Task: estimate the r²SCAN result for B2Al3NP4 (space group R3m).
Answer: unit cell volume (hexagonal axes) 440.8 Å³ and number of formula units Z 3

Task: estimate the r²SCAN result for the terbium zirconium sulfide Tb2ZrS5 (space group Pnma, orthorhombic).
Answer: unit cell volume 655.0 Å³ and number of formula units Z 4

Q: What does PET-MAD-S 1.6 (machine-learned potential) give for Pd2C (space group I4/mcm)?
A: The unit cell volume is 142.5 Å³ and the number of atoms in the cell is 12.

Task: estimate the PET-MAD-S 1.6 (machine-learned potential) result for the zinc silicide Zn2Si (space group Fm-3m, cubic).
Answer: unit cell volume 202.5 Å³ and number of atoms in the cell 12

Q: What does AM05 give for RbKNaTiOF5 (space group Imm2)?
A: The unit cell volume (Z = 2) is 308.1 Å³.

Task: estimate the rMS-RPBEl result for GeSe2 (space group I4/mcm, tetragonal).
Answer: unit cell volume (12 atoms) 270.5 Å³

Task: estimate the r2SCAN+D3(BJ) result for C13H17I2N5O2Pt (space group P-1, triclinic).
Answer: unit cell volume (80 atoms) 951.2 Å³

Q: What does r²SCAN give for ordered Mg0.5Zn0.5Te (space group P-4m2, tetragonal)?
A: The unit cell volume is 124.4 Å³ and the number of atoms in the cell is 4.

Q: What does r²SCAN give for Hf4InGeC2 (space group P-6m2, hexagonal)?
A: The unit cell volume (8 atoms) is 133.8 Å³.

Task: estimate the r2SCAN+rVV10 result for C14H14N2 (space group P-1, triclinic).
Answer: unit cell volume 543.6 Å³ and number of atoms in the cell 60

Task: estimate the r2SCAN+rVV10 result for the strontium tin arsenide Sr5Sn2As6 (space group Pbam, orthorhombic).
Answer: unit cell volume (26 atoms) 747.8 Å³ and volume per atom 28.76 Å³

Task: estimate the GGA-PBE result for S2MoO9 (space group Cmmm, orthorhombic).
Answer: unit cell volume 283.9 Å³, number of formula units Z 2 and volume per atom 11.83 Å³

Task: estimate the SevenNet-l3i5 (machine-learned potential) result for R-Nb2O5 (space group C2/m, monoclinic).
Answer: unit cell volume 205.8 Å³ and number of formula units Z 2

Q: What does rVV10 give for the copper sulfide Cu2S (space group C2/m, monoclinic)?
A: The unit cell volume is 185.2 Å³, the number of atoms in the cell is 12 and the volume per atom is 15.44 Å³.

Task: estimate the GGA-PBEsol result for Ba3Sn2 (space group P43212).
Answer: unit cell volume (20 atoms) 766.2 Å³

Task: estimate the r2SCAN+D3 result for SiP2O7 (space group Pa-3, cubic).
Answer: unit cell volume 445.6 Å³ and number of atoms in the cell 40

Task: estimate the r²SCAN result for MnSb2Te4 (space group R-3m, rhombohedral).
Answer: unit cell volume (hexagonal axes) 663.8 Å³, number of formula units Z 3 and volume per atom 31.61 Å³

Q: What does r²SCAN give for Au3In2Ga (space group Cmcm)?
A: The unit cell volume is 499.7 Å³ and the number of atoms in the cell is 24.

Q: What does PBE0 give for rock-salt AgF?
A: The unit cell volume (Z = 4) is 124.5 Å³ and the volume per atom is 15.56 Å³.

Task: estimate the GGA-PBEsol result for intermetallic MoRu2Ni (space group P-6m2, hexagonal).
Answer: unit cell volume 52.96 Å³ and number of atoms in the cell 4

Q: What does GFN1-xTB (tight binding) give for AlB3N4 (space group Pmm2, orthorhombic) (remark: doubtful: it relaxed to a cell whose proportions differ from the given one's by over 8%)?
A: The unit cell volume is 91.70 Å³, the number of atoms in the cell is 8 and the volume per atom is 11.46 Å³.

Task: estimate the r²SCAN result for the magnesium cadmium selenide MgCdSe2 (space group R3m, rhombohedral).
Answer: unit cell volume (hexagonal axes) 661.0 Å³, number of formula units Z 6 and volume per atom 27.54 Å³

Q: What does r2SCAN+SOC give for VRh2Ga (space group P4/mmm)?
A: The unit cell volume (Z = 1) is 53.91 Å³.

Task: estimate the r2SCAN+SOC result for the lanthanum selenide La2Se3 (space group R-3c, rhombohedral).
Answer: unit cell volume (hexagonal axes, 30 atoms) 1010 Å³